Computed values

At the DFT (r2SCAN) level, Sc2CO (#166) shows an elastic constant C11 of 361 GPa, an elastic constant C12 of 88.7 GPa, an elastic constant C13 of 77.8 GPa, an elastic constant C33 of 348 GPa, an elastic constant C44 of 117 GPa and an elastic constant C14 of -17.5 GPa.
According to DFT (r2SCAN), LaYSc3 (#12) has an elastic constant C11 of 82.9 GPa, an elastic constant C12 of 25.6 GPa, an elastic constant C13 of 24.1 GPa, an elastic constant C22 of 84.5 GPa, an elastic constant C23 of 20.6 GPa and an elastic constant C33 of 80.3 GPa.
At the DFT (r2SCAN) level, Rb2Pd3S4 (#70) shows an elastic constant C44 of 8.5 GPa, an elastic constant C55 of 8.0 GPa and an elastic constant C66 of 13.1 GPa.
At the DFT (r2SCAN) level, Pd2Pt4Cu (#12) shows an elastic constant C46 of 6.2 GPa.
At the DFT (r2SCAN) level, LuNiGa (#62) shows an elastic constant C44 of 53.6 GPa, an elastic constant C55 of 20.3 GPa and an elastic constant C66 of 36.2 GPa.
According to DFT (r2SCAN), ScMnAsO (#129) has an elastic constant C11 of 165 GPa, an elastic constant C12 of 62.2 GPa, an elastic constant C13 of 49.6 GPa, an elastic constant C33 of 123 GPa, an elastic constant C44 of 6.8 GPa and an elastic constant C66 of 68.1 GPa.
According to DFT (r2SCAN), PtCu6 (#166) has an elastic constant C11 of 280 GPa, an elastic constant C12 of 136 GPa, an elastic constant C13 of 109 GPa, an elastic constant C33 of 313 GPa, an elastic constant C44 of 34.4 GPa and an elastic constant C14 of 49.3 GPa.
At the DFT (r2SCAN) level, Ca5Sn2P6 (#55) shows an elastic constant C11 of 80.5 GPa, an elastic constant C12 of 57.1 GPa, an elastic constant C13 of 27.5 GPa, an elastic constant C22 of 71.2 GPa, an elastic constant C23 of 25.9 GPa and an elastic constant C33 of 121 GPa.
According to DFT (r2SCAN), Ag7Al2 (#164) has an elastic constant C11 of 165 GPa, an elastic constant C12 of 88.8 GPa, an elastic constant C13 of 70.7 GPa, an elastic constant C33 of 181 GPa, an elastic constant C44 of 18.4 GPa and an elastic constant C14 of -25.6 GPa.
At the DFT (r2SCAN) level, Mg3ZrRh2 (Amm2) shows an elastic constant C44 of 60.9 GPa, an elastic constant C55 of 67.6 GPa and an elastic constant C66 of 66.2 GPa.
According to DFT (r2SCAN), Sr4Ni3C5 (C2/m) has an elastic constant C11 of 118 GPa, an elastic constant C12 of 33.4 GPa, an elastic constant C13 of 81.8 GPa, an elastic constant C22 of 138 GPa, an elastic constant C23 of 40.4 GPa and an elastic constant C33 of 103 GPa.
According to DFT (r2SCAN), Na2Cu2Si4O11·2H2O (#2) has an elastic constant C45 of -4.5 GPa, an elastic constant C46 of -13.5 GPa and an elastic constant C56 of 13.7 GPa.
According to DFT (r2SCAN), ZrTi2Ni9 (#166) has an elastic constant C11 of 342 GPa, an elastic constant C12 of 140 GPa, an elastic constant C13 of 124 GPa, an elastic constant C33 of 375 GPa, an elastic constant C44 of 79.0 GPa and an elastic constant C14 of -5.5 GPa.
At the r2SCAN+rVV10 level, Ba3La3MgTe8 (#166) shows an elastic constant C11 of 63.7 GPa, an elastic constant C12 of 22.2 GPa, an elastic constant C13 of 30.5 GPa, an elastic constant C33 of 56.9 GPa, an elastic constant C44 of 29.8 GPa and an elastic constant C14 of -13.9 GPa.
According to DFT (r2SCAN), SrCaPd2P2 (#164) has an elastic constant C11 of 168 GPa, an elastic constant C12 of 96.0 GPa, an elastic constant C13 of 41.3 GPa, an elastic constant C33 of 106 GPa, an elastic constant C44 of 32.8 GPa and an elastic constant C14 of 3.2 GPa.
At the DFT (r2SCAN) level, SrTi2F11 (#2) shows an elastic constant C44 of 22.8 GPa, an elastic constant C55 of 22.1 GPa, an elastic constant C66 of 19.8 GPa, an elastic constant C14 of -6.6 GPa, an elastic constant C15 of 11.2 GPa and an elastic constant C16 of -0.6 GPa.
According to r2SCAN+U+rVV10, TlV2Cl8 (#12) has an elastic constant C44 of 3.6 GPa, an elastic constant C55 of 6.8 GPa, an elastic constant C66 of 5.0 GPa, an elastic constant C15 of -1.8 GPa, an elastic constant C25 of -2.2 GPa and an elastic constant C35 of 1.9 GPa.
According to DFT (r2SCAN), Rh3Zn3Sb (#166) has an elastic constant C11 of 270 GPa, an elastic constant C12 of 134 GPa, an elastic constant C13 of 95.8 GPa, an elastic constant C33 of 246 GPa, an elastic constant C44 of 44.4 GPa and an elastic constant C14 of 30.1 GPa.
At the r2SCAN+rVV10 level, Ag3(CO3)2 (P-1) shows an elastic constant C24 of 14.6 GPa, an elastic constant C25 of 3.0 GPa, an elastic constant C26 of 12.4 GPa, an elastic constant C34 of 22.4 GPa, an elastic constant C35 of 6.0 GPa and an elastic constant C36 of 21.6 GPa.
At the r2SCAN+rVV10 level, SrY2Te4 (P2/m) shows an elastic constant C11 of 72.4 GPa, an elastic constant C12 of 17.7 GPa, an elastic constant C13 of 23.5 GPa, an elastic constant C22 of 71.7 GPa, an elastic constant C23 of 19.4 GPa and an elastic constant C33 of 49.4 GPa.
According to DFT (r2SCAN), LaCoRu (#74) has an elastic constant C11 of 174 GPa, an elastic constant C12 of 68.9 GPa, an elastic constant C13 of 103 GPa, an elastic constant C22 of 110 GPa, an elastic constant C23 of 71.5 GPa and an elastic constant C33 of 155 GPa.
At the DFT (r2SCAN) level, ZnSc2Se4 spinel shows an elastic constant C11 of 97.7 GPa, an elastic constant C12 of 54.0 GPa and an elastic constant C44 of 36.7 GPa.
At the DFT (r2SCAN) level, CaAg3 (#166) shows an elastic constant C11 of 99.1 GPa, an elastic constant C12 of 52.6 GPa, an elastic constant C13 of 50.0 GPa, an elastic constant C33 of 117 GPa, an elastic constant C44 of 21.1 GPa and an elastic constant C14 of 4.8 GPa.
According to r2SCAN+rVV10, FeS6F2 (#2) has an elastic constant C11 of 41.1 GPa, an elastic constant C12 of 4.3 GPa, an elastic constant C13 of 8.9 GPa, an elastic constant C22 of 49.6 GPa, an elastic constant C23 of 21.0 GPa and an elastic constant C33 of 63.9 GPa.